Simulation summary

tetragonal Zn₄Pt₁₅Pd (P4/mmm) / r2SCAN / energy above hull 0.0 meV/atom / cohesive energy 5.07 eV/atom / states at Fermi level 0.80 per eV per atom / unenhanced Sommerfeld coefficient 37.6 mJ/(mol K²) / density 18.43 g/cm³ / formation energy with spin-orbit coupling -0.287 eV/atom
orthorhombic Ni₆Mg₆Ca (Immm) / r2SCAN / energy above hull 56 meV/atom / cohesive energy 3.19 eV/atom / states at Fermi level 0.57 per eV per atom / unenhanced Sommerfeld coefficient 17.6 mJ/(mol K²) / density 4.48 g/cm³
orthorhombic Al₂CuY (Cmcm) / r2SCAN / energy above hull 27 meV/atom / cohesive energy 4.29 eV/atom / states at Fermi level 0.49 per eV per atom / unenhanced Sommerfeld coefficient 4.60 mJ/(mol K²) / density 4.53 g/cm³
hexagonal Ce₄OS₆ (P6₃mc) / r2SCAN / energy above hull 12 meV/atom / cohesive energy 5.79 eV/atom / states at Fermi level 1.32 per eV per atom / unenhanced Sommerfeld coefficient 34.2 mJ/(mol K²) / density 5.26 g/cm³
tetragonal GaCu₄Th₂Si₃ (P-4m2) / r2SCAN / energy above hull 0.0 meV/atom / cohesive energy 5.00 eV/atom / states at Fermi level 0.26 per eV per atom / unenhanced Sommerfeld coefficient 6.1 mJ/(mol K²) / density 8.64 g/cm³ / formation energy with spin-orbit coupling -0.573 eV/atom
monoclinic AgSr₂Sb₂ (C2/m) / r²SCAN+rVV10 / energy above hull 87 meV/atom / cohesive energy 3.43 eV/atom / states at Fermi level 0.04 per eV per atom / unenhanced Sommerfeld coefficient 0.50 mJ/(mol K²) / density 5.63 g/cm³ / formation energy with spin-orbit coupling -0.900 eV/atom
monoclinic PtFe₃Sb₈ (P2/m) / r2SCAN / energy above hull 71 meV/atom / cohesive energy 3.40 eV/atom / states at Fermi level 0.22 per eV per atom / unenhanced Sommerfeld coefficient 6.4 mJ/(mol K²) / density 8.52 g/cm³ / formation energy with spin-orbit coupling -0.061 eV/atom
Sr2Ca3Zn4 (P21/c) / r2SCAN / energy above hull 26 meV/atom / cohesive energy 1.94 eV/atom / states at Fermi level 0.94 per eV per atom / unenhanced Sommerfeld coefficient 19.80 mJ/(mol K²) / density 3.40 g/cm³